DFT (r2SCAN) predicts that Mn6AlSi (P4/mmm) has an E_above_hull of 1 meV/atom, a cohesive energy of the solid of 3.69 eV/atom, a DOS(E<sub>F</sub>) of 0.55 per eV per atom, a bare electronic specific heat coefficient γ of 10.32 mJ/(mol K²) and a volumetric mass density of 6.30 g/cm³.

DFT (r2SCAN) gives TaMnCoGa (F-43m) a C<sub>V</sub> at 50 K of 14.8 J/(mol K), a C<sub>V</sub> at 100 K of 50.0 J/(mol K), a C<sub>V</sub> at 200 K of 82.0 J/(mol K), a C<sub>V</sub> at 298 K of 91.2 J/(mol K), a C<sub>V</sub> at 600 K of 97.6 J/(mol K) and a C<sub>V</sub> at 1000 K of 98.8 J/(mol K).

r²SCAN+U predicts that Y<sub>2</sub>FeIrO<sub>7</sub> (No. 74) has an E_above_hull of 0.0 meV/atom, a DOS(E<sub>F</sub>) of 0.09 per eV per atom, a bare electronic specific heat coefficient γ of 2.2 mJ/(mol K²), a volumetric mass density of 6.84 g/cm³ and a formation energy with SOC of -2.530 eV/atom.

PBEsol+DMFT gives Mo<sub>2</sub>GaC MAX phase a Sommerfeld parameter γ of 6.036 mJ/(mol K²).

r²SCAN+rVV10 predicts that lead cyanamide (PbCN<sub>2</sub>) (No. 62) has a C<sub>V</sub> at 50 K of 24.8 J/(mol K), a C<sub>V</sub> at 100 K of 44.0 J/(mol K), a C<sub>V</sub> at 200 K of 62.0 J/(mol K), a C<sub>V</sub> at 298 K of 71.2 J/(mol K), a C<sub>V</sub> at 600 K of 84.8 J/(mol K) and a C<sub>V</sub> at 1000 K of 92.0 J/(mol K).

DFT (r2SCAN) predicts that MnCo<sub>3</sub>C (No. 221) has an E_above_hull of 116 meV/atom, a cohesive energy of the solid of 4.98 eV/atom, a DOS(E<sub>F</sub>) of 0.46 per eV per atom, a bare electronic specific heat coefficient γ of 5.40 mJ/(mol K²) and a volumetric mass density of 7.68 g/cm³.

DFT (r2SCAN) gives YGa3Al2 (P-3m1) an E_above_hull of 65 meV/atom, a cohesive energy of the solid of 3.63 eV/atom, a DOS(E<sub>F</sub>) of 0.17 per eV per atom, a bare electronic specific heat coefficient γ of 2.40 mJ/(mol K²) and a volumetric mass density of 5.28 g/cm³.

DFT (r2SCAN) predicts that ScPd<sub>6</sub>Pb (No. 123) has an E_above_hull of 0.0 meV/atom, a cohesive energy of the solid of 4.53 eV/atom, a DOS(E<sub>F</sub>) of 0.29 per eV per atom, a bare electronic specific heat coefficient γ of 5.52 mJ/(mol K²), a volumetric mass density of 11.35 g/cm³ and a formation energy with SOC of -0.582 eV/atom.